According to optB86b-vdW, columbite CaNb$_2$O$_6$ has a volume of the unit cell (Z = 4) of 452.2 Å³ and a volume per atom of 12.56 Å³. At the r²SCAN level, the gold silver copper antimonide Au$_3$Ag$_4$Cu$_2$Sb$_3$ (P3m1, trigonal) shows a volume of the unit cell of 230.2 Å³ and a number of atoms in the cell of 12. At the r²SCAN level, Sr4Mg3Ag (P4/mmm) shows a volume of the unit cell (8 atoms) of 279.2 Å³. At the r2SCAN+U level, the strontium manganese fluoride SrMnF$_4$ (Cmc2$_1$, orthorhombic) shows a volume of the unit cell (24 atoms) of 352.3 Å³. According to PET-MAD-S 1.6 (machine-learned potential), the aluminum gallium oxide Al$_3$GaO$_6$ (R3, rhombohedral) has a volume of the unit cell (hexagonal axes) of 263.9 Å³ and a number of formula units Z of 3. At the PET-MAD-S 1.6 (machine-learned potential) level, Ti2AgCu (P4mm) shows a volume of the unit cell of 62.37 Å³ and a number of formula units Z of 1. According to GGA-PBEsol, the gallium aluminum phosphide GaAlP$_2$ (P2$_1$/m, monoclinic) has a volume of the unit cell of 164.5 Å³ and a number of formula units Z of 2. According to r2SCAN+U+rVV10, RbNiRhCl6 (P312) has a volume of the unit cell (Z = 1) of 239.5 Å³.